Computed values

formula	symmetry	method	remark	result
Nb$_{3}$S$_{5}$	#1	r2SCAN+SOC	The undoped crystal's own electrons and holes change the coefficient by 10 μV/K or more up to 10²⁰ per cm³ at 300 K, up to 10²⁰ at 600 K and up to 10²⁰ at 900 K, and the second set's often at heavier doping and lower temperature too. Those values hang on the overlap, and on giving electrons and holes the same relaxation time. r2SCAN can close a real gap. HSE06 gives these bands no gap	lowest principal conductivity over scattering time at 300 K without doping 2.2 ×10¹⁸ per Ω m s; lowest principal conductivity over scattering time at 600 K without doping 4.3 ×10¹⁸ per Ω m s; lowest principal conductivity over scattering time at 900 K without doping 6.5 ×10¹⁸ per Ω m s
kesterite Ag$_{2}$ZnSnTe$_{4}$	-	r2SCAN+SOC	The undoped crystal's own electrons and holes change the coefficient by 10 μV/K or more up to 10¹⁹ per cm³ at 600 K and up to 10¹⁹ at 900 K, and the second set's often at heavier doping and lower temperature too. Those values, of which some even have their sign reversed, hang on the gap, and on giving electrons and holes the same relaxation time. r2SCAN usually makes a gap too narrow. HSE06 gives these bands a gap of 0.69 eV	intrinsic electrical conductivity divided by the relaxation time at 300 K 0.0034 ×10¹⁸ per Ω m s; intrinsic electrical conductivity divided by the relaxation time at 600 K 0.14 ×10¹⁸ per Ω m s; intrinsic electrical conductivity divided by the relaxation time at 900 K 0.71 ×10¹⁸ per Ω m s
BaMg$_{2}$Si$_{2}$	#139	HSE06+SOC	-	intrinsic electrical conductivity divided by the relaxation time at 300 K 76 ×10¹⁸ per Ω m s; intrinsic electrical conductivity divided by the relaxation time at 600 K 78 ×10¹⁸ per Ω m s; intrinsic electrical conductivity divided by the relaxation time at 900 K 84 ×10¹⁸ per Ω m s
CuGa$_{2}$AsSe$_{2}$	#119	r2SCAN+SOC	The undoped crystal's own electrons and holes change the coefficient by 10 μV/K or more up to 10¹⁸ per cm³ at 300 K, up to 10¹⁹ at 600 K and up to 10²⁰ at 900 K, and the second set's often at heavier doping and lower temperature too. Those values, of which some even have their sign reversed, hang on the gap, and on giving electrons and holes the same relaxation time. r2SCAN usually makes a gap too narrow. HSE06 gives these bands a gap of 0.82 eV	intrinsic electrical conductivity divided by the relaxation time at 300 K 0.049 ×10¹⁸ per Ω m s; intrinsic electrical conductivity divided by the relaxation time at 600 K 0.57 ×10¹⁸ per Ω m s; intrinsic electrical conductivity divided by the relaxation time at 900 K 1.6 ×10¹⁸ per Ω m s
Cu2WTe4	I-42m	HSE06+SOC	-	a-axis electrical conductivity per relaxation time σ/τ of the undoped material at 600 K 0.00074 ×10¹⁸ per Ω m s; a-axis electrical conductivity per relaxation time σ/τ of the undoped material at 900 K 0.034 ×10¹⁸ per Ω m s; σ$_{cc}$/τ at zero doping and T = 600 K 0.00038 ×10¹⁸ per Ω m s; σ$_{cc}$/τ at zero doping and T = 900 K 0.014 ×10¹⁸ per Ω m s
CuAu$_{2}$InO$_{6}$	#15	r2SCAN+SOC	The undoped crystal's own electrons and holes change the coefficient by 10 μV/K or more up to 10¹⁹ per cm³ at 600 K and up to 10²⁰ at 900 K, and the second set's often at heavier doping and lower temperature too. Those values, of which some even have their sign reversed, hang on the gap, and on giving electrons and holes the same relaxation time. r2SCAN usually makes a gap too narrow. HSE06 gives these bands a gap of 1.81 eV; The holes are so heavy that they may hop rather than move in bands, which the calculation assumes	intrinsic electrical conductivity divided by the relaxation time at 600 K 0.017 ×10¹⁸ per Ω m s; intrinsic electrical conductivity divided by the relaxation time at 900 K 0.24 ×10¹⁸ per Ω m s
Ba$_{2}$YGaTe$_{5}$	#36	HSE06+SOC	-	intrinsic electrical conductivity divided by the relaxation time at 600 K 0.0012 ×10¹⁸ per Ω m s; intrinsic electrical conductivity divided by the relaxation time at 900 K 0.032 ×10¹⁸ per Ω m s
Sc3VO7	C2221	r2SCAN+SOC	-	intrinsic electrical conductivity divided by the relaxation time at 900 K 0.00010 ×10¹⁸ per Ω m s
wurtzite-stannite Cu$_{2}$CdSiSe$_{4}$	-	HSE06+SOC	-	a-axis electrical conductivity per relaxation time σ/τ of the undoped material at 900 K 0.00038 ×10¹⁸ per Ω m s; relaxation-time-normalized electrical conductivity of the undoped crystal parallel to the b axis at 900 K 0.00029 ×10¹⁸ per Ω m s; σ$_{cc}$/τ at zero doping and T = 900 K 0.00033 ×10¹⁸ per Ω m s
Ba$_{2}$MgP$_{2}$	#36	r2SCAN+SOC	-	intrinsic electrical conductivity divided by the relaxation time at 600 K 2.7e-05 ×10¹⁸ per Ω m s; intrinsic electrical conductivity divided by the relaxation time at 900 K 0.0028 ×10¹⁸ per Ω m s
LaAsS	#62	HSE06+SOC	-	a-axis electrical conductivity per relaxation time σ/τ of the undoped material at 300 K 0.015 ×10¹⁸ per Ω m s; a-axis electrical conductivity per relaxation time σ/τ of the undoped material at 600 K 0.084 ×10¹⁸ per Ω m s; a-axis electrical conductivity per relaxation time σ/τ of the undoped material at 900 K 0.21 ×10¹⁸ per Ω m s; relaxation-time-normalized electrical conductivity of the undoped crystal parallel to the b axis at 300 K 2.0 ×10¹⁸ per Ω m s; relaxation-time-normalized electrical conductivity of the undoped crystal parallel to the b axis at 600 K 9.2 ×10¹⁸ per Ω m s; relaxation-time-normalized electrical conductivity of the undoped crystal parallel to the b axis at 900 K 17 ×10¹⁸ per Ω m s
ZnInAlTeSe$_{3}$	#1	r2SCAN+SOC	-	intrinsic electrical conductivity divided by the relaxation time at 900 K 0.00013 ×10¹⁸ per Ω m s
holmium pentaphosphide	#11	r2SCAN+SOC	The undoped crystal's own electrons and holes change the coefficient by 10 μV/K or more up to 10¹⁹ per cm³ at 600 K and up to 10²⁰ at 900 K, and the second set's often at heavier doping and lower temperature too. Those values, of which some even have their sign reversed, hang on the gap, and on giving electrons and holes the same relaxation time. r2SCAN usually makes a gap too narrow. In the DFT code and without spin-orbit coupling, HSE06 gives these bands a gap of 0.67 eV	undoped electrical conductivity over relaxation time along the best-conducting direction at 300 K 0.0053 ×10¹⁸ per Ω m s; undoped electrical conductivity over relaxation time along the best-conducting direction at 600 K 0.28 ×10¹⁸ per Ω m s; undoped electrical conductivity over relaxation time along the best-conducting direction at 900 K 1.4 ×10¹⁸ per Ω m s; electrical conductivity divided by relaxation time (undoped, second-best conducting axis, 300 K) 0.0036 ×10¹⁸ per Ω m s; electrical conductivity divided by relaxation time (undoped, second-best conducting axis, 600 K) 0.18 ×10¹⁸ per Ω m s; electrical conductivity divided by relaxation time (undoped, second-best conducting axis, 900 K) 0.84 ×10¹⁸ per Ω m s
Sr$_{5}$Si$_{3}$	#140	r2SCAN+SOC	The undoped crystal's own electrons and holes change the coefficient by 10 μV/K or more up to 10²¹ per cm³ at 300 K, up to 10²¹ at 600 K and up to 10²¹ at 900 K, and the second set's often at heavier doping and lower temperature too. Those values hang on the overlap, and on giving electrons and holes the same relaxation time. r2SCAN can close a real gap. HSE06 gives these bands no gap	intrinsic electrical conductivity divided by the relaxation time at 300 K 40 ×10¹⁸ per Ω m s; intrinsic electrical conductivity divided by the relaxation time at 600 K 41 ×10¹⁸ per Ω m s; intrinsic electrical conductivity divided by the relaxation time at 900 K 42 ×10¹⁸ per Ω m s
hexagonal Rb$_{3}$Bi	-	r2SCAN+SOC	The undoped crystal's own electrons and holes change the coefficient by 10 μV/K or more up to 10²⁰ per cm³ at 300 K, up to 10²¹ at 600 K and up to 10²¹ at 900 K, and the second set's often at heavier doping and lower temperature too. Those values, of which some even have their sign reversed, hang on the overlap, and on giving electrons and holes the same relaxation time. r2SCAN can close a real gap. HSE06 gives these bands no gap	a-axis electrical conductivity per relaxation time σ/τ of the undoped material at 300 K 1.4 ×10¹⁸ per Ω m s; a-axis electrical conductivity per relaxation time σ/τ of the undoped material at 600 K 3.5 ×10¹⁸ per Ω m s; a-axis electrical conductivity per relaxation time σ/τ of the undoped material at 900 K 6.1 ×10¹⁸ per Ω m s; σ$_{cc}$/τ at zero doping and T = 600 K 5.0 ×10¹⁸ per Ω m s; σ$_{cc}$/τ at zero doping and T = 900 K 8.0 ×10¹⁸ per Ω m s
Sr$_{4}$SnTe$_{5}$	#139	r2SCAN+SOC	The undoped crystal's own electrons and holes change the coefficient by 10 μV/K or more up to 10¹⁸ per cm³ at 900 K, and the second set's often at heavier doping and lower temperature too. Those values hang on the gap, and on giving electrons and holes the same relaxation time. r2SCAN usually makes a gap too narrow. HSE06 gives these bands a gap of 1.07 eV	a-axis electrical conductivity per relaxation time σ/τ of the undoped material at 600 K 0.0026 ×10¹⁸ per Ω m s; a-axis electrical conductivity per relaxation time σ/τ of the undoped material at 900 K 0.072 ×10¹⁸ per Ω m s